Calculations on cubic PtInSn (F-43m) with r2SCAN+rVV10 yield a volume of the conventional unit cell (12 atoms) of 262.2 Å³.

With PET-OMat-S+D3(BJ) (machine-learned potential), we obtain for monoclinic ordered InSe0.5Te0.5 (Cm) a volume of the conventional unit cell (8 atoms) of 258.5 Å³ and a volume per atom of 32.31 Å³.

Calculations on Ba6AgIn3 (P21/m) with r²SCAN yield a volume of the conventional unit cell (20 atoms) of 803.8 Å³.

With rev-vdW-DF2, we obtain for 2H-tungsten diselenide (P6_3/mmc) a volume of the conventional unit cell of 123.4 Å³ and a number of formula units Z of 2.

With r2SCAN+D3(BJ), we obtain for monoclinic AlB4N3P2 (Cm) a volume of the conventional unit cell of 251.9 Å³ and a number of atoms in the cell of 20.

With SevenNet-0 (machine-learned potential), we obtain for orthorhombic AgTlTe (Pnma) a volume of the conventional unit cell of 348.0 Å³ and a number of formula units Z of 4.

With LDA, we obtain for monoclinic Hf4ZnSn (C2/m) a volume of the conventional unit cell (Z = 2) of 233.1 Å³ and a volume per atom of 19.43 Å³.

With r²SCAN, we obtain for Ba3Sr3ZnIn2 (P-62m) a volume of the conventional unit cell (Z = 1) of 379.8 Å³.